formula	symmetry	functional	remark	result
CrPaTiO6	P-31c	r2SCAN+U	-	magnetic moment 3.00 μB/formula unit
RbCrS₂	C2/c, No. 15	r2SCANh	-	total magnetic moment per formula unit 0.00 μB
antifluorite Rb₂Se	-	PBE	-	total spin moment 0.00 μB per formula unit
Ti₄Cd₃	P6/mmm, No. 191	r2SCAN+D3(BJ)	doubtful	total magnetic moment 0.23 μB/formula unit
Li₆Cr₂O₇	P1̄, No. 2	r2SCAN+U	-	magnetic moment 0.00 μB per formula unit
Ir2BiO6	P-31m	PBEsol	not the ground state	net magnetic moment 1.92 μB/formula unit
rock-salt AgF	Fm3̄m, No. 225	r2SCAN	-	net moment m per formula unit 0.00 μB
ScMg₃TiSb₄	P3m1, No. 156	r2SCAN+rVV10	-	magnetic moment 0.01 μB per formula unit
Cu₂FeI₄	I4̄2m, No. 121	r2SCAN	-	total magnetic moment per formula unit 0.00 μB
SrTiC	P4/nmm	r2SCAN	the magnetic order is undecided	net magnetic moment 0.13 μB per formula unit
TaFe₃	P6₃/mmc, No. 194	r2SCAN	-	net magnetic moment 5.69 μB/formula unit
Zn₄V₂O₉	P2₁, No. 4	r2SCAN	-	net moment per formula unit 0.00 μB
Ba3Sn2O7	I4/mmm	r2SCAN	-	net moment 0.00 μB/formula unit
RbTmO₂	R3̄m, No. 166	PBEsol	other calculations of this phase find no net moment	total magnetic moment 2.0 μB/formula unit
Fe4Co3PdB4	Amm2	PBEsol	another spin order may be lower	total magnetic moment 9.84 μB/formula unit
TbPdGe	Imm2, No. 44	r2SCAN	4f moments left out	net moment per formula unit 0.00 μB